Computed values

InGaAs2(001)/zirconium digermanide interface / r2SCAN with HSE06 band edges (remark: this method failed a lab check: a barrier's change between two contacts on one III–V crystal; this method failed a lab check: a barrier's change between two nitrides or other such compounds on Si or Ge) / Schottky barrier to the conduction band -0.114 eV / Schottky barrier to the valence band 0.632 eV